r2SCAN run on tetragonal Zr2Ga [I4/mcm] finished: conventional cell volume (12 atoms) = 244.1 Å³, volume per atom = 20.34 Å³
rigid-ion Morse (force field) run on anatase-type SnO2 [I41/amd] finished: conventional cell volume (Z = 4) = 158.7 Å³, volume per atom = 13.23 Å³
PBEsol run on TaNbAsP [Pc] finished: conventional cell volume = 130.3 Å³, number of formula units Z = 2
r2SCAN+rVV10 run on trigonal TlCdTeCl [P3m1] finished: conventional cell volume (Z = 1) = 136.2 Å³
PBEsol run on Nb2Mo2AgCu3 [P4mm] finished: conventional cell volume (Z = 1) = 119.2 Å³
r2SCAN+rVV10 run on C4H8Br4Si [P-421c] finished: conventional cell volume (34 atoms) = 497.8 Å³
MACE-MPA-0 (machine-learned potential) run on trigonal Rb4Se3S [P3m1] finished: conventional cell volume = 311.8 Å³, number of formula units Z = 1
HSEsol run on Zn16Ge15BiSb31Te [P1] finished: conventional cell volume (Z = 1) = 1805 Å³, volume per atom = 28.21 Å³